First-principles data

## AlTi₄N₃ (0001)/trigonal La₂O₃ (0001) junction
r2SCAN+rVV10 results
minimum interfacial distance: 2.05 Å
interface dipole potential: 2.94 eV

## Al (110)/Nd₂S₃ (101) junction, fit 3
r2SCAN+rVV10 results
minimum interfacial distance: 2.34 Å
interface dipole potential: 0.634 eV

## R-3c LaCuO3(01-12) on P42/nmc HfO2(001)
r2SCAN+rVV10 results
minimum interfacial distance: 1.96 Å
interface dipole potential: -3.33 eV

## TaB (010)/CaO (100) junction, fit 2
r2SCAN+rVV10 results
minimum interfacial distance: 1.95 Å
interface dipole potential: 2.47 eV

## Fd-3m MgAl2O4(100) on P42/nmc HfO2(001)
r2SCAN+rVV10 results
minimum interfacial distance: 1.80 Å